DFT results

At the OFR2 level, Ta4NbV3Fe4 in P2/m shows a conventional cell volume of 167.1 Å³ and a number of formula units Z of 1.

According to r2SCAN+rVV10, Sr8As5Br in I-4 has a conventional cell volume of 844.5 Å³ and a number of formula units Z of 2.

At the SevenNet-0 (machine-learned potential) level, Ru5Co in Cmmm shows a conventional cell volume (Z = 2) of 163.0 Å³.

According to r²SCAN, TiIrPt6BeSi in I4mm has a conventional cell volume (Z = 2) of 292.2 Å³ and a volume per atom of 14.61 Å³.